1. LiCaN (lithium calcium nitride) (P6_3/mmc, no. 194): r2SCAN unit cell volume (6 atoms) 72.90 Å³, volume per atom 12.15 Å³
2. ZnSnSb2 (zinc tin antimonide) (I-42d, no. 122): r2SCAN unit cell volume 505.1 Å³, number of atoms in the cell 16
3. Y2RuIn (P4/mmm): r2SCAN unit cell volume 92.72 Å³, number of formula units Z 1
4. Cd2Zn2SeTe3 (Pmm2, no. 25): LDA unit cell volume (8 atoms) 230.4 Å³
5. CdGa3SnP5 (cadmium gallium tin phosphide) (P1, no. 1): r²SCAN+rVV10 unit cell volume (Z = 1) 219.7 Å³
6. RbVP2O7 (P2_1/c, no. 14): r²SCAN+U unit cell volume (Z = 4) 603.2 Å³
7. Ni-In compound Ni2In3 (P-3m1, no. 164): PBE unit cell volume (5 atoms) 92.11 Å³
8. Sn3AsBr3 (R3m, no. 160): r²SCAN+rVV10 unit cell volume (hexagonal axes) 668.2 Å³, number of formula units Z 3
9. Mg3SSe2 (P3m1, no. 156): WC unit cell volume (12 atoms) 305.1 Å³
10. Nb-Ir-Ni-Al compound NbIrNiAl (P4_2/mmc, no. 131): PET-OMat-S (machine-learned potential) unit cell volume (8 atoms) 117.0 Å³
11. Ba-Cu-Al compound BaCu2Al3 (P6/mmm, no. 191): r2SCAN unit cell volume (Z = 1) 115.0 Å³
12. macedonite (PbTiO3): PBEsol unit cell volume (Z = 1) 62.93 Å³